{"formula": "C10H9BrO5", "sg": "P-1, no. 2", "xc": "r2SCAN+rVV10", "⟨V_Bader⟩(C) [Å3]": 8.2, "⟨V_Bader⟩(H) [Å3]": 5.9, "⟨V_Bader⟩(O) [Å3]": 14.4, "⟨V_Bader⟩(Br) [Å3]": 31.5}
{"formula": "TaNbGa2", "sg": "Pmc21", "xc": "r2SCAN", "⟨V_Bader⟩(Ta) [Å3]": 16.7, "⟨V_Bader⟩(Nb) [Å3]": 15.8, "⟨V_Bader⟩(Ga) [Å3]": 16.5}
{"formula": "Au1 S3 Y4", "sg": "Cmmm, no. 65", "xc": "r2SCAN", "⟨V_Bader⟩(Y) [Å3]": 15.4, "⟨V_Bader⟩(Au) [Å3]": 34.4, "⟨V_Bader⟩(S) [Å3]": 27.9}
{"formula": "Ni4 V1 Zn1", "sg": "C2/m, no. 12", "xc": "r2SCAN", "⟨V_Bader⟩(V) [Å3]": 9.6, "⟨V_Bader⟩(Ni) [Å3]": 11.6, "⟨V_Bader⟩(Zn) [Å3]": 10.8}
{"formula": "ordered LaMg0.2Zn0.8", "sg": "P4/mmm, no. 123", "xc": "r2SCAN", "⟨V_Bader⟩(La) [Å3]": 27.0, "⟨V_Bader⟩(Mg) [Å3]": 29.0, "⟨V_Bader⟩(Zn) [Å3]": 27.5}
{"formula": "C2H3CuO2", "sg": "P2_1/m, no. 11", "xc": "r2SCAN+rVV10", "⟨V_Bader⟩(Cu) [Å3]": 13.6, "⟨V_Bader⟩(H) [Å3]": 6.1, "⟨V_Bader⟩(C) [Å3]": 7.1, "⟨V_Bader⟩(O) [Å3]": 13.3}
{"formula": "Sc3BSe6", "sg": "Cmc21", "xc": "r2SCAN", "⟨V_Bader⟩(Sc) [Å3]": 11.2, "⟨V_Bader⟩(B) [Å3]": 7.1, "⟨V_Bader⟩(Se) [Å3]": 29.3}
{"formula": "La3Ni3Si7", "sg": "Amm2", "xc": "r2SCAN", "⟨V_Bader⟩(La) [Å3]": 20.4, "⟨V_Bader⟩(Ni) [Å3]": 14.8, "⟨V_Bader⟩(Si) [Å3]": 17.5}
{"formula": "SrCu3P2", "sg": "C2/m", "xc": "r2SCAN", "⟨V_Bader⟩(Sr) [Å3]": 17.6, "⟨V_Bader⟩(Cu) [Å3]": 12.5, "⟨V_Bader⟩(P) [Å3]": 20.6}
{"formula": "Bi1 La3 S6", "sg": "Cmc2_1, no. 36", "xc": "r2SCAN+rVV10", "⟨V_Bader⟩(La) [Å3]": 21.3, "⟨V_Bader⟩(Bi) [Å3]": 25.8, "⟨V_Bader⟩(S) [Å3]": 30.5}
{"formula": "N8 Sc4 Ta1 Zr3", "sg": "R-3m, no. 166", "xc": "r2SCAN", "⟨V_Bader⟩(Sc) [Å3]": 8.8, "⟨V_Bader⟩(Zr) [Å3]": 11.1, "⟨V_Bader⟩(Ta) [Å3]": 11.4, "⟨V_Bader⟩(N) [Å3]": 12.9}
{"formula": "As1 Bi1 Ga1 Sr2", "sg": "P2_1/m, no. 11", "xc": "r2SCAN+rVV10", "⟨V_Bader⟩(Sr) [Å3]": 21.7, "⟨V_Bader⟩(Ga) [Å3]": 26.0, "⟨V_Bader⟩(Bi) [Å3]": 51.1, "⟨V_Bader⟩(As) [Å3]": 38.9}